{"formula": "trigonal MgN2Zn2", "sg": "P-3m1", "xc": "r2SCAN + spin-orbit coupling", "remark": "The undoped crystal's own electrons and holes change the coefficient by 10 μV/K or more up to 10¹⁸ per cm³ at 600 K and up to 10¹⁹ at 900 K, and the second set's often at heavier doping and lower temperature too. Those values, of which some even have their sign reversed, hang on the gap, and on giving electrons and holes the same relaxation time. r2SCAN usually makes a gap too narrow. HSE06 gives these bands a gap of 1.45 eV", "intrinsic carrier concentration at 600 K [cm⁻³]": 3.2e+16, "intrinsic carrier concentration at 900 K [cm⁻³]": 5.8e+17}